DFT results

Crystal & Symmetry & Theory & Remark & Mean electron mass [electron masses] \\
\hline
triclinic C10H18O3 & P-1 & r²SCAN+rVV10 & - & 6.20 \\
gamma-aluminum hydride & - & r2SCAN meta-GGA & - & 0.60 \\
rhombohedral TlBa2SbO6 & R-3 & DFT (PBEsol) & - & 0.49 \\
rhombohedral Cu3K2RbP2 & R-3m & DFT (PBEsol) & doubtful & 0.39 \\
hexagonal SiHBr3 & P6_3 & GLLB-SC & - & 1.04 \\
monoclinic RhNiLa2O6 & P2_1/c & r²SCAN+U & - & 14.00 \\
rhombohedral silver chromium diselenide (AgCrSe2) & R3m & r2SCAN meta-GGA & - & 0.53 \\
Ba2CaB2Se4O2 & P-1 & r2SCAN meta-GGA & - & 0.84 \\